DFT results

GeSi$_6$ (C2) by HSEsol -> net magnetic moment 0.00 μB/formula unit
AgIn(CO$_3$)$_2$ (R$\bar{3}$) by HSE -> net magnetic moment 0.00 μB/formula unit
Ba$_2$CaSb$_2$ (P$\bar{3}$m1) by r²SCAN+rVV10 -> net magnetic moment 0.00 μB/formula unit
BiVO$_4$ (I$\bar{4}$2m) by r²SCAN -> net magnetic moment 0.00 μB/formula unit
ScZrFeSi$_2$ (C2/m) by r²SCAN -> net magnetic moment 0.00 μB/formula unit
Sr$_{15}$Ni$_5$O$_{24}$ (Pmmm) by r²SCAN (remark: the magnetic order is undecided) -> net magnetic moment 2.77 μB/formula unit
Ni$_4$Pt$_2$GaTe$_2$ (I4mm) by r²SCAN -> net magnetic moment 0.00 μB/formula unit
Bi$_2$FeAlO$_6$ (I4/m) by LAK (remark: another spin order may be lower) -> net magnetic moment 1.0 μB/formula unit
ScTi$_{10}$As$_{12}$ (P31m) by r²SCAN -> net magnetic moment 0.00 μB/formula unit
CuReO$_4$ (I$\bar{4}$) by r²SCAN+U+rVV10 -> net magnetic moment 0.00 μB/formula unit
V$_2$TiSe$_4$Te$_2$ (P$\bar{6}$m2) by mBEEF (remark: another spin order may be lower) -> net magnetic moment 3.05 μB/formula unit
Au$_4$Se$_5$S (Pmmn) by r²SCAN -> net magnetic moment 0.00 μB/formula unit
LiAlGeO$_4$ (Imma) by r²SCAN -> net magnetic moment 0.00 μB/formula unit
HfZr$_2$MoO$_8$ (Pmm2) by r²SCAN (remark: another spin order may be lower) -> net magnetic moment 2.00 μB/formula unit
NaLi$_2$In$_3$Rh$_4$F$_{24}$ (R$\bar{3}$) by r²SCAN -> net magnetic moment 0.00 μB/formula unit
LiCaAlF$_6$ (P4$_2$nm) by HSE -> net magnetic moment 0.00 μB/formula unit